Computed values

At the r2SCAN level, CaAgAs (calcium silver arsenide) (P-62m) shows a net spin moment of 0.0 Bohr magnetons per atom.

At the r2SCAN+rVV10 level, CsMgAs (cesium magnesium arsenide) (P4/nmm) shows a calculated minimum direct band gap of 1.52 eV.